When polycrystalline Cu containing 0.18% Nb (grain size 200 nm, Σ5(100) twist boundaries) is calculated with PBE activation and segregation energies in a Korhonen-type stress, solute and void model, the common logarithm of the failure time t_f in hours is 4.35.